DFT results

Q: What does SG4 give for trigonal Cs₃RbNa₂As₂ (P3m1)?
A: The unit cell volume is 306.9 Å³ and the number of formula units Z is 1.

Task: estimate the r2SCAN+rVV10 result for tetragonal CdMoTeO₆ (P4̄2₁m).
Answer: volume of the unit cell 248.9 Å³ and number of atoms in the cell 18

Q: What does PBEsol give for tetragonal Rh₂CuSn (I4/mmm)?
A: The volume of the unit cell is 115.0 Å³, the number of formula units Z is 2 and the volume per atom is 14.38 Å³.

Q: What does r2SCAN give for orthorhombic Co₂Pd₆Pt (Cmmm)?
A: The unit-cell volume (36 atoms) is 512.6 Å³.

Q: What does PBEsol give for rock-salt NbC (Fm3̄m)?
A: The cell volume is 87.96 Å³ and the number of formula units Z is 4.

Q: What does LDA give for trigonal MgAl₂CGe (P3m1)?
A: The cell volume V (5 atoms) is 74.90 Å³.

Q: What does PET-OMAD-S (machine-learned potential) give for Sn3SiGe (Imma)?
A: The volume of the conventional unit cell is 578.1 Å³, the number of atoms in the cell is 20 and the volume per atom is 28.91 Å³.

Task: estimate the CAM-B3LYP result for PbLaFeSnO6 (Pc) (remark: not the ground state).
Answer: unit-cell volume (Z = 2) 258.5 Å³ and volume per atom 12.93 Å³